When MnFe14Ge (space group Cmmm, No. 65) is calculated with r2SCAN meta-GGA, the shear elastic modulus is 63 GPa.
When La5C2Cl9 (space group P-1, No. 2) is calculated with r2SCAN meta-GGA, the shear elastic modulus is 17.8 GPa, the elastic modulus is 46.2 GPa, the transverse contraction ratio is 0.30, the volumetric mass density is 4.31 g/cm3, the bulk modulus under hydrostatic loading is 35.9 GPa and the universal anisotropic index is 0.73.
When LaPdIn4 (space group Cmcm, No. 63) is calculated with r2SCAN meta-GGA, the shear elastic modulus is 32.2 GPa, the elastic modulus is 83.9 GPa, the transverse contraction ratio is 0.30, the volumetric mass density is 8.08 g/cm3, the bulk modulus under hydrostatic loading is 70.9 GPa and the universal anisotropic index is 0.50.
When La3NTe (space group Pnma, No. 62) is calculated with DFT (PBEsol), the shear elastic modulus is 31 GPa and the elastic modulus is 79 GPa.
When irarsite (IrAsS) (space group P213, No. 198) is calculated with r2SCAN meta-GGA, the shear elastic modulus is 123 GPa, the elastic modulus is 301 GPa, the transverse contraction ratio is 0.22, the volumetric mass density is 10.1 g/cm3, the bulk modulus under hydrostatic loading is 182 GPa and the universal anisotropic index is 0.29. Measurements on IrAsS (pyrite-type derivative) find a density of 10.23 g/cm³ (298 K, X-ray density).
We ran r2SCAN+rVV10 on TaRu2 (space group I4/mmm, No. 139) and found that its shear elastic modulus is 68 GPa and its elastic modulus is 190 GPa.
We ran r2SCAN meta-GGA on Ga4Sb3As (space group I-42m) and found that its shear elastic modulus is 37 GPa and its elastic modulus is 92 GPa.
We ran r2SCAN meta-GGA on YZrF7 (space group P21, No. 4) and found that its shear elastic modulus is 31.5 GPa, its elastic modulus is 78.6 GPa, its transverse contraction ratio is 0.25, its volumetric mass density is 3.73 g/cm3, its bulk modulus under hydrostatic loading is 49.3 GPa and its universal anisotropic index is 3.2.
When La3MnGa5O14 (space group P321) is calculated with r2SCAN+U, the shear elastic modulus is 50.7 GPa, the elastic modulus is 136 GPa, the transverse contraction ratio is 0.34, the volumetric mass density is 5.83 g/cm3, the bulk modulus under hydrostatic loading is 145 GPa and the universal anisotropic index is 0.53.
When Hg2ZnTe3 (space group Cc) is calculated with r2SCAN meta-GGA, the shear elastic modulus is 17 GPa and the elastic modulus is 45 GPa.
We ran r2SCAN meta-GGA on Pt2AuB (space group R-3m, No. 166) and found that its shear elastic modulus is 54.5 GPa, its elastic modulus is 150 GPa, its transverse contraction ratio is 0.37, its volumetric mass density is 17.1 g/cm3, its bulk modulus under hydrostatic loading is 191 GPa and its universal anisotropic index is 2.2.
When BaSrAs2 (space group Cm) is calculated with r2SCAN+rVV10, the shear elastic modulus is 21.2 GPa, the elastic modulus is 54.0 GPa, the transverse contraction ratio is 0.27, the volumetric mass density is 5.04 g/cm3, the bulk modulus under hydrostatic loading is 39.6 GPa and the universal anisotropic index is 0.75.